Calculated properties

According to r²SCAN, SnIn2CdO6 (space group #148) (remark: without LO-TO splitting) has a highest zone-center phonon of 663 cm⁻¹.